trigonal Y₂ThRu₃ [P3̄m1]; r²SCAN; unit cell volume: 122.2 Å³; number of formula units Z: 1
tetragonal TiAuZn₂ [P4/mmm]; MACE-MPA-0 (machine-learned potential); cell volume V: 63.99 Å³; number of atoms in the cell: 4
tetragonal Rb₂CaMgSb₂ [P4̄m2]; revTPSS; unit-cell volume (Z = 1): 225.7 Å³
Hf3ZrTi2Ge3 [Amm2]; GGA-PBEsol; volume of the unit cell: 324.7 Å³; number of formula units Z: 2
monoclinic TbSnO₃Cl [C2/m]; r²SCAN; volume of the unit cell: 390.7 Å³; number of formula units Z: 4
AlTi3O6 [Pna21]; r²SCAN; unit cell volume (Z = 4): 420.8 Å³; volume per atom: 10.52 Å³
hexagonal TlScS₂ [P6₃/mmc]; r²SCAN; volume of the conventional unit cell (Z = 2): 185.7 Å³
tetragonal ZnTe [P4₂/mnm]; r2SCAN+D3(BJ); cell volume (8 atoms): 236.5 Å³
tetragonal LaOBiS₂; PBE+D3(BJ); volume of the unit cell: 224.6 Å³; number of formula units Z: 2
tetragonal Cr₃P [I4̄]; r²SCAN; volume of the conventional unit cell (32 atoms): 413.1 Å³; volume per atom: 12.91 Å³
orthorhombic Sc₂FeRh₄AlB₂ [Pmc2₁]; r²SCAN; unit cell volume (20 atoms): 257.4 Å³
trigonal LiNb₅C₄O₂ [P3̄m1]; r²SCAN; conventional cell volume: 130.8 Å³; number of atoms in the cell: 12
monoclinic ordered HgS₀.₇₅Se₀.₂₅ [Pm]; GGA-PBEsol; conventional cell volume (8 atoms): 211.0 Å³
hexagonal Y₅Pb₃ [P6₃/mcm]; r²SCAN; unit cell volume: 470.7 Å³; number of formula units Z: 2
tetragonal Cu₄In₅Sn₃ [I4̄2m]; r²SCAN; unit cell volume: 508.8 Å³; number of formula units Z: 2
tetragonal MgBe₄Se₅ [I4̄]; r²SCAN; cell volume V: 376.0 Å³; number of formula units Z: 2